Task: estimate the r2SCAN+rVV10 result for Dy$_3$TiBi$_5$ (space group Pnma).
Answer: crystal density 9.76 g/cm^3, ΔE vs. competing phases 288 meV atom⁻¹ and DOS at the Fermi level 0.26 per eV per atom

Q: What does r2SCAN give for LaTaON2 (space group Cc)?
A: The crystal density is 9.09 g/cm^3 and the E$_{coh}$ is 7.11 eV/atom.

Q: What does r2SCAN give for Au$_4$In$_2$AlSn$_3$ (space group P3m1)?
A: The crystal density is 10.19 g/cm^3, the ΔE vs. competing phases is 34 meV atom⁻¹, the E$_{coh}$ is 3.38 eV/atom and the DOS at the Fermi level is 0.32 per eV per atom.

Q: What does r2SCAN give for LiLaO$_2$ (space group I4$_1$/amd)?
A: The crystal density is 4.64 g/cm^3, the ΔE vs. competing phases is 143 meV atom⁻¹ and the E$_{coh}$ is 5.70 eV/atom.

Q: What does r2SCAN give for Sr13Cu2S5 (space group P3m1) (no spin)?
A: The crystal density is 3.20 g/cm^3, the E$_{coh}$ is 3.52 eV/atom and the DOS at the Fermi level is 0.591 per eV per atom.

Q: What does r2SCAN+U give for AgMnIO6 (space group P312)?
A: The crystal density is 5.63 g/cm^3 and the ΔE vs. competing phases is -16 meV atom⁻¹.

Task: estimate the PBE result for Hf$_3$ZnC$_2$ (space group P-3m1).
Answer: crystal density 11.45 g/cm^3, E$_{coh}$ 6.72 eV/atom and DOS at the Fermi level 0.39 per eV per atom

Q: What does r2SCAN give for CaCu2F9 (space group P321)?
A: The crystal density is 3.74 g/cm^3 and the E$_{coh}$ is 3.58 eV/atom.

Q: What does r2SCAN give for Li$_2$Pd$_3$Ag (space group P-3m1)?
A: The crystal density is 8.41 g/cm^3, the ΔE vs. competing phases is 28 meV atom⁻¹, the E$_{coh}$ is 3.35 eV/atom and the DOS at the Fermi level is 0.38 per eV per atom.

Q: What does r2SCAN give for Eu$_2$BN$_2$Br (space group Pnnm)?
A: The crystal density is 5.64 g/cm^3, the ΔE vs. competing phases is 61 meV atom⁻¹ and the E$_{coh}$ is 5.11 eV/atom.

Q: What does PBEsol give for AuGa$_2$ (space group Fm-3m)?
A: The crystal density is 9.935 g/cm^3, the average nearest-neighbor distance ⟨d$_{NN}$⟩ is 2.633 Å, the unit-cell parameter a is 6.081 Å and the mean distance d$_{avg}$ of the 4 nearest atoms from the Ga site is 2.633 Å.
In the lab, it shows a = 6.07 Å (fluorite type (C1)).

Q: What does r2SCAN give for Zn2Mn3RuO8 (space group P-1)?
A: The crystal density is 5.79 g/cm^3, the ΔE vs. competing phases is 54 meV atom⁻¹ and the E$_{coh}$ is 4.73 eV/atom.